crystal  symmetry  functional  result
ScGa3N4 (scandium gallium nitride)  Cm, No. 8  DFT-r2SCAN  volume of the conventional unit cell 194.6 Å³; number of atoms in the cell 16
intermetallic Y3In2Ga3  P-6m2, No. 187  DFT-PBE  conventional cell volume (Z = 1) 204.4 Å³; volume per atom 25.55 Å³
TiNbP2 (titanium niobium phosphide)  R3m, No. 160  optPBE-vdW  volume of the conventional unit cell (hexagonal axes) 193.2 Å³; number of formula units Z 3; volume per atom 16.10 Å³
AsClTe  P63mc, No. 186  r2SCAN+D3(BJ)  volume of the conventional unit cell 160.8 Å³; number of atoms in the cell 6
intermetallic NbMo2  P-3m1, No. 164  DFT-PBEsol  volume of the conventional unit cell (3 atoms) 47.86 Å³; volume per atom 15.95 Å³
TaPt6Ag  P4/mmm  DFT-r2SCAN  unit cell volume (Z = 1) 124.9 Å³
half-Heusler TiPtGe  F-43m  rSCAN  cell volume V (12 atoms) 209.9 Å³
Zr6TiV3Ag2  Pmm2  SevenNet-l3i5 (machine-learned potential)  unit cell volume 230.8 Å³; number of formula units Z 1